At the PBE level, La3ScIn4 (I4mm, tetragonal) shows a unit-cell volume of 467.7 Å³ and a number of atoms in the cell of 16. At the SevenNet-l3i5 (machine-learned potential) level, MgZn2S3 (Imm2, orthorhombic) shows a unit-cell volume (Z = 2) of 254.0 Å³ and a volume per atom of 21.17 Å³. At the PBEsol level, Ag2SrO2 (P-3m1, trigonal) shows a unit-cell volume of 77.19 Å³ and a number of formula units Z of 1. According to GFN1-xTB (tight binding), GaAlP2 (P3m1) has a unit-cell volume of 87.70 Å³ and a number of formula units Z of 1. At the MACE-MPA-0 (machine-learned potential) level, FeWO4 (P-1, triclinic) shows a unit-cell volume (Z = 2) of 144.6 Å³ and a volume per atom of 12.05 Å³. According to PET-MAD-S 1.6 (machine-learned potential), MgZnSnSiN4 (I-4, tetragonal) has a unit-cell volume of 191.6 Å³, a number of formula units Z of 2 and a volume per atom of 11.97 Å³. According to SevenNet-l3i5 (machine-learned potential), MgRu2Al3 (P4/mmm) has a unit-cell volume (Z = 1) of 91.50 Å³. According to r²SCAN+U, Cr2OCl2 (C2/c, monoclinic) has a unit-cell volume (Z = 8) of 762.4 Å³.